crystal; system; theory; remark; result
Sb-for-Si substitution at the rough interface of SiO2 with (001)-oriented Si; 2D concentration of 1.69×10¹⁴ atoms per cm²; r2SCAN; "energies inside the oxide are probably several eV too high; an idealized interface; this method failed its lab check"; "site energy w.r.t. the main interface site (substitutional, bulk-like Si) 0.08 eV; E(Si site, 6th atomic layer of Si) − E(main interface site) 0.10 eV; solute energy relative to the main interface site (Si site, third atomic layer on the Si side) 0.00 eV; relative energy when substituting for Si in the first Si atomic layer (main interface site = 0) 1.12 eV; relative energy (Si site in the 2nd Si atomic layer vs. main interface site) 0.11 eV; substitutional site energy on the O site at the interface, relative to the main interface site 0.02 eV"
H interstitial at the interface between the Ge layer and the underlying Si0.25Ge0.75(001); 2D concentration of 1.59×10¹⁴ atoms per cm²; HSE06; the alloy is an ordered stand-in; "interstitial site energy in the bulk-like region of Si0.25Ge0.75, referenced to the main interfacial site -0.11 eV; ΔE (interface interstitial minus main interface site) 0.00 eV; E(interstitial in Ge interior) − E(main interface site) 0.06 eV"
antimony occupying the arsenic site at the boundary between the In0.5Al0.5As layer and the underlying In0.5Ga0.5As(001); 2D concentration of 1.44×10¹⁴ atoms per cm²; r2SCAN; -; "energy difference ΔE (As site in the bulk-like region of In0.5Ga0.5As minus main interfacial site) 0.00 eV; relative energy ΔE (substituting for As in In0.5Ga0.5As atomic layer 7, main interface site = 0) 0.00 eV; energy on the As site in the third In0.5Ga0.5As atomic layer relative to the main interface site 0.00 eV; ΔE vs. main interface site (As site, In0.5Ga0.5As atomic layer 1) 0.07 eV; dopant energy on the As lattice site in the second In0.5Al0.5As atomic layer from the interface, relative to the primary interface site 0.14 eV; energy difference ΔE (As site in the bulk-like region of In0.5Al0.5As minus main interfacial site) 0.14 eV"
P in place of Ge or Si at the interface of SiO2 on Si0.75Ge0.25(001); 1.66×10¹⁴ per cm²; r2SCAN; "a nearly equal site gives another shift; energies inside the oxide are probably several eV too high; an idealized interface; this method failed its lab check"; "ΔE vs. main interface site (Si site, Si0.75Ge0.25 atomic layer 1) 2.07 eV; energy difference ΔE (Si site in the bulk-like region of SiO2 minus main interfacial site) 4.53 eV; energy difference ΔE (O site in the bulk-like region of SiO2 minus main interfacial site) 1.03 eV"